DFT results

Sr3Cr2NbO9 in #164 was studied in r2SCAN + spin-orbit coupling, where its magnetocrystalline anisotropy energy per unit volume equals 0.36 MJ/m³ and its magnetocrystalline energy equals 0.20 meV per magnetic atom.

Ni4IrPd3 in I4/mmm was studied in r2SCAN + spin-orbit coupling, where its magnetocrystalline anisotropy energy per unit volume equals 11.6 MJ/m³, its magnetocrystalline energy equals 1.5 meV per magnetic atom, its magnetic anisotropy field HK equals 46 T, its κ (magnetic hardness) equals 6.01, its theoretical limit of the magnetic energy product (BH)_max equals 80 kJ/m³ and its net spin magnetization equals 0.63 T.

FeZn4 in I4/m was studied in r2SCAN + spin-orbit coupling, where its magnetocrystalline anisotropy energy per unit volume equals -0.39 MJ/m³ and its magnetocrystalline energy equals -0.17 meV per magnetic atom.

Cs3MnI5 in I4/mcm was studied in r2SCAN + spin-orbit coupling, where its magnetocrystalline anisotropy energy per unit volume equals -0.054 MJ/m³, its magnetocrystalline energy equals -0.14 meV per magnetic atom and its net spin magnetization equals 0.14 T.

Within r2SCAN + spin-orbit coupling, TiVGeN in #164 is found to have a magnetocrystalline anisotropy energy per unit volume of -0.058 MJ/m³ and a magnetocrystalline energy of -0.018 meV per magnetic atom.

Within r2SCAN + spin-orbit coupling, MoPd12In3 in P4/mmm is found to have a magnetocrystalline anisotropy energy per unit volume of 0.045 MJ/m³ and a magnetocrystalline energy of 0.070 meV per magnetic atom.

Within r2SCAN + spin-orbit coupling, MgFeRh2 in P4/mmm is found to have a magnetocrystalline anisotropy energy per unit volume of -1.20 MJ/m³, a magnetocrystalline energy of -0.41 meV per magnetic atom and a net spin magnetization of 0.92 T.

Within r2SCAN + spin-orbit coupling, Fe14AlSi in #123 is found to have a magnetocrystalline anisotropy energy per unit volume of 0.084 MJ/m³, a magnetocrystalline energy of 0.0070 meV per magnetic atom and a net spin magnetization of 2.20 T.

Within r2SCAN + spin-orbit coupling, α-MnMoO4-type chromium vanadate is found to have a magnetocrystalline anisotropy energy per unit volume of 0.024 MJ/m³ and a magnetocrystalline energy of 0.011 meV per magnetic atom.

Ti2FeIr2AuAl2 in #115 was studied in r2SCAN + spin-orbit coupling, where its magnetocrystalline anisotropy energy per unit volume equals 0.98 MJ/m³ and its magnetocrystalline energy equals 0.71 meV per magnetic atom.

Within r2SCAN + spin-orbit coupling, chromium nitride in #194 is found to have a magnetocrystalline anisotropy energy per unit volume of -0.78 MJ/m³ and a magnetocrystalline energy of -0.086 meV per magnetic atom.